Calculated properties

compound, space group, theory, hyperbolic spectral bandwidth Δ(ħω) [eV], average interband contribution to Im(ε) in the 800–2500 nm range
tetragonal Fe2 Ir1 Si1, "P4mm, no. 99", r2SCAN meta-GGA, 0.00, 29
hexagonal Ca3 In3 Pd2, "P-62m, no. 189", r2SCAN meta-GGA, 0.00, 45
tetragonal Al4 Ba1 Zn9, "I4/mcm, no. 140", r2SCAN meta-GGA, 0.00, 85
tetragonal Ni1 Pt1, "P4/nmm, no. 129", r2SCAN meta-GGA, 0.00, 54
monoclinic Mo3 Ta2 V2, "C2/m, no. 12", r2SCAN meta-GGA, 0.00, 49
tetragonal Al1 Ga1 Ni6, "P4/mmm, no. 123", r2SCAN meta-GGA, 0.00, 50
trigonal Au4 La2 Sn1 Zn1, "P-3m1, no. 164", r2SCAN meta-GGA, 0.00, 32
rhombohedral Ca1 Sr2 Zn9, "R-3m, no. 166", r2SCAN meta-GGA, 0.00, 59
orthorhombic Nb1 Ta6 W5, "Immm, no. 71", r2SCAN meta-GGA, 0.00, 18
monoclinic As1 Mg1 Pd3, "C2/m, no. 12", r2SCAN meta-GGA, 0.00, 41
orthorhombic Ca3 Pt4 Si4, "Immm, no. 71", r2SCAN meta-GGA, 0.00, 39
tetragonal Au2 Bi1 Zn2, "I4/mmm, no. 139", r2SCAN meta-GGA, 0.00, 46
hexagonal Ba1 Ga1 Pd2, "P6_3/mmc, no. 194", r2SCAN meta-GGA, 0.00, 22
hexagonal Ca1 Pd6 Sb4, "P-6m2, no. 187", r2SCAN meta-GGA, 0.00, 43
rhombohedral Al2 Cu1 Yb1, "R-3m, no. 166", r2SCAN meta-GGA, 0.00, 53
orthorhombic Bi2 Mg1, "Cmcm, no. 63", r²SCAN+rVV10, 0.00, 28